Simulation summary

Li2Mg3O6Ti [#12] was studied in DFT (r2SCAN), where its d_NN(Ti–O) equals 1.97 angstrom, its d_NN(Mg–O) equals 2.03 angstrom and its d_NN(Li–O) equals 2.09 angstrom.